According to HSE, a vanadium dopant on a Si site in glassy SiN₁.₃₃₃ (remark: this method failed its lab check in oxides; a learned potential made the glass; the carrier often lies away from the defect) has a standard deviation of the thermodynamic transition level ε(-1/-2) with respect to the VBM, over sites of 0.25 eV.
According to r²SCAN, Ag₂SnSb in Fm-3m has a formation energy of 0.22 eV per atom.
According to r²SCAN+rVV10, single-layer MoSSe (Se side down) on a NbSe₂ electrode has an energy per unit area to separate the interface into unrelaxed slabs of 0.310 J m-2, an interlayer distance of 3.42 Å, a WF of the contact of 5.76 eV and a ΔE_vac on adding the sheet of 0.359 eV.
According to r²SCAN with HSE06 band edges, a Co dopant on a Zn site (CoZn) in Ag₂CdZn₃Ga₂S₈ in P1 (1a (0.99, 0.5, 0.76)) has a number of unpaired electrons (q = +1) of 4, a number of unpaired electrons (q = 0) of 3 and a number of unpaired electrons (q = -1) of 2.
At the r²SCAN+rVV10 shifted to the HSE06 gap level, Pb₃Te₂At₂ in C2/m shows an index of refraction at 589 nm for light polarized 21° from the c-axis of 4.21, an index of refraction at 589 nm along a principal axis tilted 13° from a of 5.13 and an index of refraction along b at a wavelength of 589 nm of 5.74.
According to r²SCAN, Sc₂TiNi₂ in Immm has an imaginary dielectric function ε_2 (interband only) at 3 eV of 14 and an imaginary dielectric function ε_2 (interband only) at 5 eV of 5.9.
At the r²SCAN level, CuAu₃F₉ in C222₁ shows an electron mass parallel to the c-axis of 0.62 mₑ, an effective mass of electrons along the crystallographic b axis of 1.8 mₑ and an a-axis electron effective mass of 5.7 mₑ.
According to r²SCAN, Ca₂PdAuAl₄ in Amm2 has a Pd–Al nearest-neighbor distance of 2.56 Å, an Au–Al nearest-neighbor distance of 2.61 Å, a Ca–Pd nearest-neighbor distance of 2.89 Å and a Ca–Au nearest-neighbor distance of 2.93 Å.